orthorhombic lead tin telluride (Pb₄SnTe₅) (space group #71); OFR2; calculated smallest direct gap 0.688 eV [experiment: Pb0.8Sn0.2Te (alloy, Fm-3m): band gap 0.21 eV (300 K, p-type, electrolyte contact, near-surface region, capacitance-voltage extrapolation)]
tetragonal intermetallic PtPb₂ (space group #140), (110) slab; GGA-PBEsol; surface energy 0.5 J/m2
orthorhombic Ti₃O₃N₂ (space group #63), (110) slab, outermost layer 2 N, subsurface O, from the bulk band edges; HSE06; surface ionization energy 6.7 eV
orthorhombic mercury beryllium selenide (HgBeSe₂) (space group #33), at 300 K; r²SCAN; frequency below which heat is carried in 100 nm grains (50%) 30 cm-1; frequency below which heat is carried in 100 nm grains (90%) 148 cm-1
orthorhombic magnesium tantalum nitride (MgTa₂N₄) (space group #63), (001) slab; r²SCAN; surface ionization energy 5.4 eV
rhombohedral hafnium telluride (HfTe) (space group #166); r²SCAN+rVV10; magnetic moment 0.0 μB/atom
Zn2SiO4 (space group I-42d), Li on Zn's site; DD-RSH-CAM (remark: further charges may be stable); transition level above valence band (0/-1) 2.39 eV; transition level below conduction band (0/-1) 4.43 eV
orthorhombic barium nickel palladium oxide (Ba₂NiPdO₅) (space group #36); r²SCAN+U; states at the Fermi level per eV per atom of its element (Ba 5d) 0.019; states at the Fermi level per eV per atom of its element (Ni 3d) 0.22; states at the Fermi level per eV per atom of its element (Pd 4d) 0.32; states at the Fermi level per eV per atom of its element (O 2p) 0.14
hexagonal intermetallic SrMn₂Pt₃ (space group #191); r²SCAN; states at the Fermi level 0.53 per eV per atom
orthorhombic zirconium iridium germanide (ZrIrGe) (space group #62); r²SCAN; magnetic moment 0.0 μB/atom
monoclinic silver nickel aluminum oxide (Ag₂NiAlO₄) (space group #10); r²SCAN; density 6.80 g/cm³; energy above competing phases 3 meV/atom; cohesive energy 4.66 eV/atom; states at Fermi level 0.17 per eV per atom
hexagonal ordered W₀.₅Mo₀.₅Se₂ (space group #187); r²SCAN+rVV10 and r²SCAN; mean longitudinal polar phonon 35 meV